Simulation summary

compound	space group	system	theory	remark	result
W5Mo4	I4/mmm	-2% biaxial strain in the (100) plane	PET-OMAD-S (machine-learned potential)	-	lowest optical phonon frequency at Γ (imaginary shown as negative) 121.8 cm^-1
Ba3Sr2Al5Sn	P-6m2	Si substituting for Al (4-fold site), 1 in 20	HSE03	-	mean density of states in a window of roughly ±0.4 eV centred on E_F 0.335 states/eV per atom
SrCuIrO6	C2	-	r2SCAN shifted to the HSE06 gap	-	589 nm refractive index for polarization 30° off the c-axis 2.77; real part of the refractive index at 589 nm with the electric field 43° off the a axis 3.13; RI at 589 nm (vibration direction 27° from b) 3.48
Ag3Ga2Al6	R-3m	-	r2SCAN meta-GGA	-	spectral width of the hyperbolic regime 0.00 eV; avg. Im ε_inter for λ from 800 to 2500 nm 94
Be3CdZn3S7	R3m	-	DFT (PBEsol)	-	cell volume per atom 17.8 A^3/atom
Hf7ZrO16	P-1	O vacancy, site 2i at 0.24 0.95 0.36, in the growth that favours it most	r2SCAN with HSE06 band edges	further charges may be stable	charge-state +2 formation energy (E_F at the VB maximum) -6.16 eV; charge-state +1 formation energy (E_F at the VB maximum) -2.73 eV; charge-state 0 formation energy (E_F at the VB maximum) 1.31 eV
K5SiP3	Pnma	-	r2SCAN+rVV10	-	mean K Bader volume 23.3 Å3; mean Si Bader volume 13.3 Å3; mean P Bader volume 45.2 Å3
silicon disulfide	P42/nmc	-	HSE06+D3	-	calculated E_gap 2.51 eV